Task: estimate the r²SCAN+rVV10 result for tetragonal K2HgO2(001)/cubic GaAs(100), coincidence cell 2.
Answer: work of separation W_sep 0.705 J/m², closest atomic contact across the interface 1.97 Å and interface dipole barrier -3.63 eV

Q: What does GW (G0W0 from r²SCAN) give for BeCN2 (space group I-42d)?
A: The calculated lowest direct bandgap is 7.32 eV, the quasiparticle renormalization factor Z at the VBM is 0.81 and the quasiparticle weight at the conduction band minimum is 0.83.

Q: What does DFT-r2SCAN give for OP3Se4Y8 (space group R-3m)?
A: The electric field gradient (EFG) Vzz at phosphorus nuclei is -0.72 ×10²¹ V/m², the ηQ(P) is 0.88, the electric field gradient (EFG) Vzz at oxygen nuclei is 0.60 ×10²¹ V/m², the ηQ(O) is 0.00, the O quadrupolar coupling magnitude is 0.371 MHz and the frequency of the uppermost O NQR line is 0.111 MHz.

Task: estimate the DFT-HSE06 result for interstitial Mg in CaMg2N2 (space group P-3m1) (remark: further charges may be stable).
Answer: (+2/+1) charge transition level above the VBM 3.19 eV, (+2/+1) charge transition level below the CBM 0.06 eV, (+1/0) charge transition level above the VBM 3.24 eV and (+1/0) charge transition level below the CBM 0.01 eV

Task: estimate the DFT-r2SCAN result for CdGe2O5 (space group P-1).
Answer: cell volume per atom 11.2 Å3/atom

Task: estimate the DFT-r2SCAN result for Ce2Zn6Ge3 (space group P-62m).
Answer: density of states at the Fermi level 0.16 per eV per atom

Q: What does r²SCAN + SOC give for CrHfSe4 (space group P2/m)?
A: The magnetization due to electron spin is 0.21 T.

Q: What does r²SCAN+U give for the (0 0 1) surface plane of CrF6Na (space group Pnma) (F-terminated, with 2 F and Cr beneath)?
A: The μ_loc (topmost Cr atoms) is 0.84 μ_B.

Task: estimate the DFT-HSE06 result for Na2CdPt2O6 (space group C2/m).
Answer: calculated band gap 3.14 eV

Q: What does DFT (LDA) give for CsPbBr3 (space group I4/mcm)?
A: The calculated band gap is 1.64 eV.

Task: estimate the r²SCAN+rVV10 result for ScSe3 (space group Cmcm) (partner: Ag(001)).
Answer: adhesion energy per unit area on Ag(001) calculated with r2SCAN+rVV10 0.89 J/m², wetting ratio with the silver (001) surface calculated using r2SCAN with the rVV10 van der Waals correction 0.35 and interface energy with Ag(001) (r2SCAN+rVV10) 0.58 J/m²

Q: What does r²SCAN+rVV10 give for Nb3P4 (space group C2/m)?
A: The mass density is 5.36 g/cc, the E_compound − E_competing phases is 284 meV per atom, the crystal binding energy relative to isolated atoms is 5.63 eV/atom and the total DOS at the Fermi energy is 0.57 per eV per atom.

Task: estimate the r²SCAN+U result for O12ReTi5 (space group P2/c).
Answer: max. atomic moment 1.28 μ_B, saturation magnetization 0.00 T and energy of the lowest non-ferromagnetic order relative to the ferromagnetic state -33 meV per magnetic atom

Q: What does DFT-r2SCAN give for LaMoO4F (space group P21/c)?
A: The electric field gradient (EFG) Vzz at lanthanum nuclei is 9.15 ×10²¹ V/m², the ηQ(La) is 0.96, the La quadrupolar coupling magnitude is 45.6 MHz, the frequency of the uppermost La NQR line is 8.79 MHz, the electric field gradient (EFG) Vzz at molybdenum nuclei is 4.30 ×10²¹ V/m² and the ηQ(Mo) is 0.96.

Q: What does DFT-PBEsol give for Ru13Sn3 (space group Pm-3m) (fixed Fe13Sn3 cell)?
A: The net magnetic moment μ is 0.12 Bohr magnetons per atom.

Task: estimate the r²SCAN+U+rVV10 and HSE06 result for titanium oxybromide (TiOBr) (space group Pmmn).
Answer: max. polar LO freq. 746 1/cm